| compound | space group | functional | remark | result |
|---|---|---|---|---|
| cubic TiPdNiSi | #216 | r2SCAN+rVV10 | - | cell volume V 210.8 Å³; number of formula units Z 4; volume per atom 13.17 Å³ |
| MgGaSiN3 | Cc | r2SCAN meta-GGA | - | volume of the conventional unit cell 260.6 Å³; number of formula units Z 4 |
| monoclinic HgZn₁₅Al₁₆O₁₆N₁₆ | #8 | r2SCANh | - | volume of the unit cell 1420 Å³; number of atoms in the cell 128 |
| monoclinic Ba₃Ni₂Sb₄ | #12 | r2SCAN+rVV10 | - | unit cell volume (18 atoms) 569.3 Å³; volume per atom 31.63 Å³ |
| chalcopyrite AgAlS2 | I-42d | revPBE+D3 | - | volume of the unit cell 328.5 Å³; number of formula units Z 4 |
| rhombohedral CdMgSSe | #160 | PET-OMat-S (machine-learned potential) | - | cell volume (hexagonal axes) 317.0 Å³; number of formula units Z 3; volume per atom 26.42 Å³ |
| rhombohedral carborundum | #160 | GFN1-xTB (tight binding) | doubtful: it relaxed to a cell whose proportions differ from the given one's by over 8% | unit cell volume (hexagonal axes) 291.7 Å³; number of atoms in the cell 24 |
| trigonal Mg₂LaAs₂ | #164 | HSE06 hybrid DFT | - | cell volume V (Z = 1) 120.0 Å³ |
| trigonal ScPt₂In₂ | #164 | r2SCAN meta-GGA | - | unit-cell volume 100.2 Å³; number of atoms in the cell 5 |
| Zn6InBi | R-3m | PET-MAD-S 1.6 (machine-learned potential) | - | cell volume V (hexagonal axes) 461.3 Å³; number of formula units Z 3 |
| hexagonal BaSr | #187 | DFT (PBEsol) | - | volume of the conventional unit cell 109.7 Å³; number of formula units Z 1 |
| tetragonal Rb₂Ca₂SbBi | #99 | DFT (PBEsol) | - | unit cell volume 243.7 Å³; number of atoms in the cell 6; volume per atom 40.62 Å³ |
| tetragonal Zr₂Ir | #140 | PET-OMat-S (machine-learned potential) | - | cell volume V (12 atoms) 245.8 Å³ |
| rhombohedral bismuth iron oxide | #160 | DFT (PBEsol) | - | volume of the conventional unit cell (hexagonal axes, 15 atoms) 176.5 Å³ |
| orthorhombic In₃Ni₂ | #71 | DFT-LDA | - | unit cell volume 172.5 Å³; number of formula units Z 2; volume per atom 17.25 Å³ |
| half-Heusler titanium nickel stannide | - | DFT-LDA | - | unit-cell volume (12 atoms) 195.5 Å³; volume per atom 16.29 Å³ |
| monoclinic InGaAl₄P₂Sb₄ | #8 | r2SCAN meta-GGA | - | unit-cell volume 647.1 Å³; number of formula units Z 2; volume per atom 26.96 Å³ |
| trigonal CsInRuH₆ | #149 | HSE06 hybrid DFT | - | conventional cell volume (9 atoms) 130.5 Å³ |
| tetragonal Ta₃Cu | #123 | EAM (force field) | - | unit cell volume 65.88 Å³; number of atoms in the cell 4 |
| wolfram | - | DFT (PBEsol) | - | cell volume V 31.35 Å³; number of atoms in the cell 2 |
| Li2MgSnSe4 | Pmn21 | r2SCAN+rVV10 | - | unit cell volume (Z = 2) 405.8 Å³ |
| rhombohedral LaPrCF | #160 | SevenNet-l3i5 (machine-learned potential) | - | unit cell volume (hexagonal axes) 238.5 Å³; number of formula units Z 3 |
| 1T-platinum(IV) selenide | - | PBE+D3(BJ) | - | unit cell volume (Z = 1) 59.35 Å³ |
| tetragonal Ba₂AgInO₄ | #123 | SevenNet-0 (machine-learned potential) | - | conventional cell volume 156.4 Å³; number of formula units Z 1; volume per atom 19.54 Å³ |